Computed values

monolayer MoSTe stacked on monolayer MoSe₂ by r2SCAN+rVV10 with HSE06 band edges => CBM of MoSTe relative to MoSe₂ 0.483 eV
HfSSe on HfSe2 by r2SCAN+rVV10 with HSE06 band edges => CBM of HfSSe relative to HfSe₂ -0.0419 eV
monolayer HfS₂ stacked on monolayer MoₓW₁₋ₓS₂ (x = 0.25) by r2SCAN+rVV10 with HSE06 band edges => CBM of HfS₂ relative to Mo₀.₂₅W₀.₇₅S₂ -0.931 eV
monolayer Cu₂WS₄ stacked on monolayer MoSTe by r2SCAN+rVV10 with HSE06 band edges => CBM of Cu₂WS₄ relative to MoSTe -0.560 eV
monolayer TiNBr stacked on monolayer MoₓW₁₋ₓTe₂ (x = 0.25) by r2SCAN+rVV10 with HSE06 band edges (remark: unreliable, as it has next to no gap) => CBM of TiNBr relative to Mo₀.₂₅W₀.₇₅Te₂ -0.940 eV